First-principles data

Within r2SCAN, RbK2(CO3)2 [R-3m] is found to have a daylight through a 10 nm film of 95 %, a width of hyperbolic range of 0.10 eV and a mean interband ε2 from 800 to 2500 nm of 0.08.
Within r2SCAN, Tl2Ba2AgO6 [C2/m] is found to have a daylight through a 10 nm film of 82 %, a width of hyperbolic range of 0.76 eV and a mean interband ε2 from 800 to 2500 nm of 1.8.